compound & space group & theory & result \\
\hline
TiTa$_2$Mo$_3$ & Cmm2, orthorhombic & SOGGA & volume of the conventional unit cell 193.0 Å³; number of formula units Z 2 \\
ordered In$_{0.75}$Al$_{0.25}$P$_{0.5}$As$_{0.5}$ & Cm, monoclinic & PET-OMat-S (machine-learned potential) & unit-cell volume 422.2 Å³; number of atoms in the cell 16 \\
LaRhP & I4$_1$md, tetragonal & DFT-r2SCAN & cell volume V (12 atoms) 246.6 Å³; volume per atom 20.55 Å³ \\
TiNi2P2 & P-3m1 & DFT-PBEsol & unit cell volume 64.98 Å³; number of atoms in the cell 5 \\